First-principles data

At the r2SCAN level, Sb substituting for Ag (site 1 of 2) in Ag3AsS4 in Pmn21 (1 in 12) shows an average distance from the dopant site to its 4 nearest neighbors of 2.695 Å and a relative variation of the volume per atom of 0.698 %.